DFT results

crystal & space group & functional & result \\
\hline
tetragonal strontium titanium ruthenium oxide Sr3Ti2RuO9 & P4/mmm, no. 123 & MACE-MPA-0 (machine-learned potential) & conventional cell volume 185.8 Å³; number of atoms in the cell 15 \\
cubic cadmium zinc sulfide Cd3ZnS4 & P-43m, no. 215 & r2SCAN & volume of the conventional unit cell 190.4 Å³; number of formula units Z 1 \\
double perovskite Ba2LuBiO6 & - & r²SCANh & cell volume V 616.4 Å³; number of formula units Z 4; volume per atom 15.41 Å³ \\
monoclinic SiMoO5 & C2/c, no. 15 & r²SCAN+D3(BJ) & cell volume V (Z = 4) 342.9 Å³; volume per atom 12.25 Å³ \\
hexagonal Mg3Y3PtAgAl & P-6, no. 174 & PBEsol & unit cell volume 200.4 Å³; number of atoms in the cell 9 \\
trigonal Ge2As2Te5 & P-3m1, no. 164 & r²SCAN+D4 & unit-cell volume 246.8 Å³; number of formula units Z 1 \\
orthorhombic ScZr4Tl intermetallic & Cmmm, no. 65 & HSE06 & unit cell volume 279.0 Å³; number of atoms in the cell 12 \\
monoclinic NaPS2 & C2/c, no. 15 & PBEsol & cell volume 336.4 Å³; number of formula units Z 4 \\
orthorhombic lead cadmium telluride Pb3CdTe4 & Cmmm, no. 65 & PET-MAD-S 1.6 (machine-learned potential) & cell volume V 533.4 Å³; number of formula units Z 2 \\
hexagonal niobium aluminum nitride Nb2AlN & P63/mmc, no. 194 & r2SCAN & volume of the unit cell 111.5 Å³; number of formula units Z 2 \\
wurtzite InP & P63mc & SevenNet-0 (machine-learned potential) & unit cell volume (4 atoms) 105.4 Å³ \\
TaWV2S8 & Pmm2 & rVV10 & conventional cell volume (Z = 1) 224.5 Å³ \\
rhombohedral SrIrCuZn intermetallic & R3m, no. 160 & r2SCAN & volume of the unit cell (hexagonal axes) 254.7 Å³; number of atoms in the cell 12 \\
InAlN2 & I-42d & PBEsol & conventional cell volume (16 atoms) 203.3 Å³ \\
cubic Si3C5 & P-43m, no. 215 & PBEsol & cell volume 73.98 Å³; number of atoms in the cell 8 \\
2H-TaS2 & - & LDA & unit cell volume 106.2 Å³; number of atoms in the cell 6; volume per atom 17.71 Å³ \\